Compound & Symmetry & Theory & Volume of the conventional unit cell (Z = 2) [Å³] & Volume per atom [Å³] \\
\hline
Mo2Ni3Ir4 & C2/m & DFT (r2SCAN) & 239.2 & 13.29 \\